Ca3Pd7Zn2 (space group R-3m) by r2SCAN -> resistivity × MFP, worst axis 22.2 ×10⁻¹⁶ Ω m²
type-a potassium copper fluoride by HSE06 -> magnetic moment 0.00 μB per atom
SrTh2Te5 (space group P2_1/c) by r2SCAN+rVV10 -> cell volume per atom 33.6 Å3/atom
huntite-type erbium aluminum borate, temp. 600 K by r2SCAN -> a-axis lattice thermal conductivity of a single 100 nm grain 4.7 W/mK, b-axis lattice thermal conductivity of a single 100 nm grain 4.7 W/mK, κL ∥ c (within one 100 nm grain) 4.4 W/mK